Q: What does r²SCAN+rVV10 give for the (110) surface plane of Si2(CN2)N2 [Aea2, No. 41] (remark: perhaps lowered by a distortion)?
A: The surface energy per unit area is 1.6 J/m².

Q: What does DFT (PBEsol) give for CoNi3Si8 [Pm-3m]?
A: The EPC constant λ is 0.164 and the conduction-electron mean free path at 300 K is 26.78 nm.

Task: estimate the r²SCAN+rVV10 result for La5Sn2NTe [P4/mmm, No. 123].
Answer: average volume per atom 31 Å³/atom

Q: What does r²SCAN+rVV10 shifted to the HSE06 gap give for K4CePr3S8 [R-3m, No. 166]?
A: The ordinary refractive index at 589 nm is 2.10 and the refractive index for 589 nm light polarised parallel to the c-axis is 1.99.

Q: What does DFT (r2SCAN) give for zirconium phosphate sulfate (Zr2(PO4)2(SO4)) [Cc, No. 9] (remark: signs depend on the cell's orientation)?
A: The piezoelectric strain tensor component d31 is 0.1 pC/N, the piezoelectric strain tensor component d32 is -0.1 pC/N, the piezoelectric strain tensor component d33 is -0.1 pC/N and the piezoelectric strain tensor component d35 is 1.2 pC/N.

Q: What does r²SCAN+U give for Sr3FeScO6 [R-3c, No. 167] (temperature: 300 K)?
A: The median speed of the phonons responsible for heat conduction along the easiest heat-flow direction is 3.2 km s⁻¹ and the median lifetime of heat-carrying phonons along the direction of highest thermal conductivity is 2.8 ps.

Q: What does r²SCAN+rVV10 give for Y3RuBi [P21/m, No. 11]?
A: The density of states at the Fermi level with spin-orbit coupling is 0.57 per eV per atom.

Q: What does r²SCAN with HSE06 band edges give for substitutional carbon on the phosphorus site in CaAgP [P-62m, No. 189] (Wyckoff 1a (0, 0, 0), at the chemical potential limit that most favors the defect)?
A: The ΔHf (EF = E_VBM + Eg/2) is 3.36 eV.

Task: estimate the DFT (r2SCAN) result for the (211) surface plane of CaPd3O4 [Pm-3n, No. 223].
Answer: surface energy per unit area 1.5 J/m²

Q: What does r²SCAN+U give for FeScIrO6 [P-31c] (remark: may be too low, without LO-TO splitting)?
A: The phonon cutoff frequency is 710 cm⁻¹.

Task: estimate the DFT (r2SCAN) result for the (011) surface plane of Sc5AsSe4 [Immm, No. 71] (terminated by a half layer of Sc, with Se, Sc, Se, Sc and As beneath).
Answer: mean tensile surface stress (τ11 + τ22)/2 0.8 N/m

Q: What does r²SCAN with spin–orbit coupling give for electrons in dilithium biphenyldicarboxylate (C14H8Li2O4) [P21/c, No. 14]?
A: The Seebeck coefficient (1e+18 cm⁻³ doping, 300 K) is -693 μV K⁻¹, the Seebeck coefficient (1e+19 cm⁻³ doping, 300 K) is -495 μV K⁻¹, the Seebeck coefficient (1e+20 cm⁻³ doping, 300 K) is -298 μV K⁻¹ and the Seebeck coefficient (1e+21 cm⁻³ doping, 300 K) is -108 μV K⁻¹.